When Ba2ZnGa3 [Cm] is calculated with DFT-r2SCAN, the absorption cross section per particle volume (C_abs/V) for a small sphere immersed in water, 400 to 700 nm is 11 μm²/μm³ and the absorption cross section per particle volume (C_abs/V) for a small sphere immersed in water, 700 to 1350 nm is 4.0 μm²/μm³.

When KNaTeO3·3H2O [P31c] is calculated with DFT-r2SCAN, the energy spacing of the two uppermost valence bands is 0.39 eV.

We ran DFT-r2SCAN on In3Rh4Ca [P4/mmm] and found that its incompressibility is 140 GPa.

When TiCu2Na2Se4 [C2/m] is calculated with DFT-r2SCAN, the magnitude of C_Q(Cu) is 4.52 MHz, the highest zero-field quadrupole resonance frequency of the Cu nuclei is 2.27 MHz, the electric field gradient V_zz at Ti is -1.73 ×10²¹ V/m², the quadrupole asymmetry parameter for titanium is 0.67, the magnitude of C_Q(Ti) is 10.3 MHz and the highest zero-field quadrupole resonance frequency of the Ti nuclei is 2.11 MHz.

When aluminum on the calcium site (Al_{Ca}) in Al2Ca3P4 [C2/c] (site 4e at 0 0.1 0.25) is calculated with r2SCAN with HSE06 band edges, the (+/0) defect level above the top of the valence band is 1.28 eV, the (+/0) defect level below the bottom of the conduction band is 0.65 eV, the (0/-) defect level above the top of the valence band is 1.61 eV and the (0/-) defect level below the bottom of the conduction band is 0.32 eV.

When Mn3FeNi2 [P4/mmm] (+1.5% biaxial strain in the (110) plane) is calculated with MEAM (force field), the E(ε) − E(0) is 4.640 meV per atom and the average in-plane stress (tensile positive) is 4.079 GPa.

When Cr2MgAg2O8 [Amm2] is calculated with DFT-r2SCAN, the hole effective mass along the a axis is 3.0 m_e, the m_h* along c is 3.8 m_e and the hole effective mass along b is 6.9 m_e.

When AlNi2Zr2Sb [I-42d] is calculated with r2SCAN with spin–orbit coupling (remark: The undoped crystal's own electrons and holes change the coefficient by 10 μV/K or more up to 10¹⁹ per cm³ at 600 K and up to 10²⁰ at 900 K, and the second set's often at heavier doping and lower temperature too. Those values, of which some even have their sign reversed, hang on the gap, and on giving electrons and holes the same relaxation time. HSE06 gives these bands a gap of 0.71 eV), the relaxation-time-normalized electrical conductivity of the undoped crystal at 600 K is 0.026 ×10¹⁸ per Ω m s and the relaxation-time-normalized electrical conductivity of the undoped crystal at 900 K is 0.44 ×10¹⁸ per Ω m s.